Q: What does r2SCAN give for Pd₆Ag₂BAs [R3̄]?
A: The average Pd Bader charge is -0.11 e, the average Ag Bader charge is 0.15 e, the average B Bader charge is 0.29 e and the average As Bader charge is 0.06 e.

Task: estimate the r2SCAN result for the yttrium palladium arsenide Y₃Pd₇As₄ [C2/m].
Answer: average Y Bader charge 1.79 e, average Pd Bader charge -0.41 e and average As Bader charge -0.62 e